First-principles data

At the r²SCAN+rVV10 level, a hexagonal Ti(0001)/monoclinic BaTi2O5(001) junction shows a shortest film–substrate distance of 1.92 Å and an interface dipole potential of 2.72 eV.